DFT results

[r2SCAN+rVV10] Rb4Np3HfS8 (space group R-3m): energy above hull = 30 meV/atom, cohesive energy = 4.93 eV/atom, states at Fermi level = 0.17 per eV per atom, unenhanced Sommerfeld coefficient = 6.4 mJ/(mol K²), density = 5.71 g/cm³, formation energy with spin-orbit coupling = -1.778 eV/atom
[r2SCAN, harmonic, at constant volume] C15 CaNi2: harmonic heat capacity at 298 K by r2SCAN = 70.5 J/(mol K)
[r2SCAN] trigonal Ac1 K3 O9 Os2 (space group P-3m1): energy above hull = 66 meV/atom, cohesive energy = 5.03 eV/atom, states at Fermi level = 0.29 per eV per atom, unenhanced Sommerfeld coefficient = 10.2 mJ/(mol K²), density = 6.66 g/cm³, formation energy with spin-orbit coupling = -1.843 eV/atom
[r2SCAN] trigonal La3 N2 Se1 (space group P-3m1): energy above hull = 0.0 meV/atom, cohesive energy = 5.76 eV/atom, states at Fermi level = 0.23 per eV per atom, unenhanced Sommerfeld coefficient = 3.18 mJ/(mol K²), density = 6.74 g/cm³
[r2SCAN] MnAlSi (space group P4/nmm): energy above hull = 40 meV/atom, cohesive energy = 4.11 eV/atom, states at Fermi level = 0.30 per eV per atom, unenhanced Sommerfeld coefficient = 2.10 mJ/(mol K²), density = 4.37 g/cm³
[r2SCAN+rVV10] orthorhombic C6H8MnN10O2 (space group Aea2): vibrational entropy (50 K) = 30 J/(mol K), vibrational entropy (100 K) = 94 J/(mol K), vibrational entropy (200 K) = 213 J/(mol K), vibrational entropy (298 K) = 313 J/(mol K), vibrational entropy (600 K) = 564 J/(mol K), vibrational entropy (1000 K) = 818 J/(mol K)
[PBEsol+DMFT] orthorhombic Ag1 Nb1 Se3(100) (space group Cmcm), 5.2 Å thin film: electronic heat capacity coefficient γ = 6.230 mJ/(mol K²)
[PBEsol+DMFT] triclinic Ag1 Al1 Cu2 Ni12 (space group P-1): electronic heat capacity coefficient γ = 174.1 mJ/(mol K²)
[r2SCAN] tetragonal Ag1 Ga2 Ir2 (space group P4/mbm): energy above hull = 82 meV/atom, cohesive energy = 4.83 eV/atom, states at Fermi level = 0.39 per eV per atom, unenhanced Sommerfeld coefficient = 4.60 mJ/(mol K²), density = 13.76 g/cm³, formation energy with spin-orbit coupling = -0.253 eV/atom
[PBEsol+DMFT] orthorhombic Al1 Ga1 Ru1 (space group Cmcm): electronic heat capacity coefficient γ = 1.044 mJ/(mol K²)
[r2SCAN+rVV10] rhombohedral K8 O6 Pa1 (space group R-3): energy above hull = 0.0 meV/atom, cohesive energy = 4.03 eV/atom, states at Fermi level = 0.11 per eV per atom, unenhanced Sommerfeld coefficient = 3.9 mJ/(mol K²), density = 2.69 g/cm³, formation energy with spin-orbit coupling = -1.948 eV/atom
[r2SCAN] tetragonal Fe4 Zn1 Zr5 (space group P4/mmm): energy above hull = 95 meV/atom, cohesive energy = 4.95 eV/atom, states at Fermi level = 0.57 per eV per atom, unenhanced Sommerfeld coefficient = 13.3 mJ/(mol K²), density = 7.40 g/cm³
[r2SCAN, quasi-harmonic to first order, at constant pressure, with the electrons' part, if any] orthorhombic Ca1 O6 Pt3 (space group Immm): heat capacity at constant pressure at 300 K by r2SCAN = 192 J/(mol K)
[r2SCAN] hexagonal Co3 Hf2 Mo1 (space group P63/mmc): energy above hull = 95 meV/atom, cohesive energy = 5.61 eV/atom, states at Fermi level = 0.58 per eV per atom, unenhanced Sommerfeld coefficient = 8.16 mJ/(mol K²), density = 11.82 g/cm³, formation energy with spin-orbit coupling = -0.196 eV/atom
[r2SCAN] tetragonal Cu1 Fe2 Ir9 (space group P4/mmm): energy above hull = 88 meV/atom, cohesive energy = 6.44 eV/atom, states at Fermi level = 1.01 per eV per atom, unenhanced Sommerfeld coefficient = 28.4 mJ/(mol K²), density = 19.16 g/cm³, formation energy with spin-orbit coupling = -0.004 eV/atom
[r2SCAN+rVV10] KGdAu2Sb2 (space group P-3m1): energy above hull = 0.0 meV/atom, cohesive energy = 3.84 eV/atom, states at Fermi level = 0.15 per eV per atom, unenhanced Sommerfeld coefficient = 2.10 mJ/(mol K²), density = 8.32 g/cm³, formation energy with spin-orbit coupling = -0.776 eV/atom
[r2SCAN+rVV10] monoclinic Ba8 Ni1 Pd2 (space group C2/m): energy above hull = 78 meV/atom, cohesive energy = 3.03 eV/atom, states at Fermi level = 0.64 per eV per atom, unenhanced Sommerfeld coefficient = 16.7 mJ/(mol K²), density = 4.40 g/cm³
[r2SCAN] tetragonal In1 Pt6 Zn1 (space group P4/mmm): energy above hull = 6 meV/atom, cohesive energy = 5.14 eV/atom, states at Fermi level = 0.80 per eV per atom, unenhanced Sommerfeld coefficient = 15.12 mJ/(mol K²), density = 18.12 g/cm³, formation energy with spin-orbit coupling = -0.365 eV/atom
[r2SCAN] tetragonal Ag9 Ga2 Sn1 (space group P4/mmm): energy above hull = 45 meV/atom, cohesive energy = 2.86 eV/atom, states at Fermi level = 0.31 per eV per atom, unenhanced Sommerfeld coefficient = 8.8 mJ/(mol K²), density = 9.67 g/cm³, formation energy with spin-orbit coupling = 0.034 eV/atom
[r2SCAN, quasi-harmonic to first order, at constant pressure, with the electrons' part, if any] forsterite (Mg2SiO4): heat capacity at constant pressure at 300 K by r2SCAN = 119.0 J/(mol K) [measured: heat capacity = 118 J/(mol K) (forsterite, 298 K)]
[PBEsol+DMFT] orthorhombic Co5 Pd3 (space group Amm2): electronic heat capacity coefficient γ = 238.40 mJ/(mol K²)
[r2SCAN] tetragonal Au4 Mg5 Rh1 (space group P4/mmm): energy above hull = 6 meV/atom, cohesive energy = 3.36 eV/atom, states at Fermi level = 0.28 per eV per atom, unenhanced Sommerfeld coefficient = 6.6 mJ/(mol K²), density = 9.96 g/cm³, formation energy with spin-orbit coupling = -0.602 eV/atom
[r2SCAN] orthorhombic Ga2 La1 Rh1 Si1 (space group Imm2): energy above hull = 98 meV/atom, cohesive energy = 4.71 eV/atom, states at Fermi level = 0.43 per eV per atom, unenhanced Sommerfeld coefficient = 5.00 mJ/(mol K²), density = 7.31 g/cm³
[PET-OMAD-S (machine-learned potential)] chalcopyrite CuGaS2 (space group I-42d): mean linear thermal expansion coefficient at 300 K = 7.685 10⁻⁶/K, mean Grüneisen parameter at 300 K = 0.939, heat capacity at constant pressure at 300 K = 90.40 J/(mol K), entropy at 298.15 K = 119.84 J/(mol K) [measured: linear thermal expansion coefficient = 7.7 10⁻⁶/K, heat capacity = 89.2 J/(mol K) (single crystal)]
[PBEsol+DMFT] trigonal Nb1 S3 Se5 W3 (space group P3m1), -2% isotropic strain within the (0001) plane: electronic heat capacity coefficient γ = 7.55 mJ/(mol K²)
[r2SCAN] triclinic Au6 Ga1 Ge1 (space group P-1): energy above hull = 73 meV/atom, cohesive energy = 3.39 eV/atom, states at Fermi level = 0.25 per eV per atom, unenhanced Sommerfeld coefficient = 4.72 mJ/(mol K²), density = 15.42 g/cm³, formation energy with spin-orbit coupling = 0.014 eV/atom
[r2SCAN] hexagonal Ca2 Ga3 Rh1 (space group P63/mmc): energy above hull = 1 meV/atom, cohesive energy = 3.70 eV/atom, states at Fermi level = 0.40 per eV per atom, unenhanced Sommerfeld coefficient = 5.70 mJ/(mol K²), density = 5.72 g/cm³
[r2SCAN+rVV10] AgAuBr3 (space group P-1): energy above hull = 78 meV/atom, cohesive energy = 2.50 eV/atom, states at Fermi level = 0.24 per eV per atom, unenhanced Sommerfeld coefficient = 2.80 mJ/(mol K²), density = 6.65 g/cm³, formation energy with spin-orbit coupling = -0.204 eV/atom
[r2SCAN] orthorhombic Au1 Cu4 Zn3 (space group Pmma): energy above hull = 19 meV/atom, cohesive energy = 3.03 eV/atom, states at Fermi level = 0.26 per eV per atom, unenhanced Sommerfeld coefficient = 4.96 mJ/(mol K²), density = 10.31 g/cm³, formation energy with spin-orbit coupling = -0.110 eV/atom
[PET-OMAD-S (machine-learned potential)] tetragonal As1 B2 Sb1 (space group P-4m2): lowest optical phonon at the zone centre (negative if imaginary) = 145.8 cm⁻¹, mean linear thermal expansion coefficient at 300 K = 4.276 10⁻⁶/K, thermal expansion coefficient across the c axis at 300 K = 5.264 10⁻⁶/K, thermal expansion coefficient along the c axis at 300 K = 2.300 10⁻⁶/K, mean Grüneisen parameter at 300 K = 0.757, heat capacity at constant pressure at 300 K = 73.24 J/(mol K)
[r2SCAN] monoclinic Au3 Pd4 Ta1 (space group C2/m): energy above hull = 9 meV/atom, cohesive energy = 4.61 eV/atom, states at Fermi level = 0.49 per eV per atom, unenhanced Sommerfeld coefficient = 9.28 mJ/(mol K²), density = 15.55 g/cm³, formation energy with spin-orbit coupling = -0.296 eV/atom
[r2SCAN] Co2RhIr9 (space group P4/mmm): energy above hull = 35 meV/atom, cohesive energy = 6.56 eV/atom, states at Fermi level = 0.91 per eV per atom, unenhanced Sommerfeld coefficient = 25.7 mJ/(mol K²), density = 19.67 g/cm³, formation energy with spin-orbit coupling = 0.014 eV/atom